According to PBEsol, NiPd2V in P4/mmm has a lowest q = 0 optical phonon frequency ν_opt (minus sign if imaginary) of 108.2 cm^-1.
According to r2SCAN, MnFeZn2 in Fm-3m has a lowest q = 0 optical phonon frequency ν_opt (minus sign if imaginary) of 175.2 cm^-1.
According to r2SCAN, InAgSe2 in R-3m ((11-20) in-plane biaxial strain of +1.5%) has a lowest q = 0 optical phonon frequency ν_opt (minus sign if imaginary) of 30.54 cm^-1.
At the SevenNet-l3i5+D3(BJ) (machine-learned potential) level, ordered Sr0.8Ca0.2S in I4/mmm shows a lowest q = 0 optical phonon frequency ν_opt (minus sign if imaginary) of 49.67 cm^-1.
According to PBEsol, AlCuAgPt in P4_2/mmc has a lowest q = 0 optical phonon frequency ν_opt (minus sign if imaginary) of 75.30 cm^-1.
According to PET-OMat-S (machine-learned potential), SbAsO4 in I4_1md has a lowest q = 0 optical phonon frequency ν_opt (minus sign if imaginary) of -114.4 cm^-1.
At the MACE-MPA-0+D3(BJ) (machine-learned potential) level, CO2 in R-3m shows a lowest q = 0 optical phonon frequency ν_opt (minus sign if imaginary) of 109.8 cm^-1.
At the PBEsol level, BaSc2S2Se2 in Cccm shows a lowest q = 0 optical phonon frequency ν_opt (minus sign if imaginary) of -37.03 cm^-1, a one-third of the trace of the high-frequency dielectric tensor of 5.700 and a mean long-wavelength refractive index of 2.387.